Calculated properties

1. orthorhombic ScNiP (Pnma, no. 62): r2SCAN volume 13.8 Å³/atom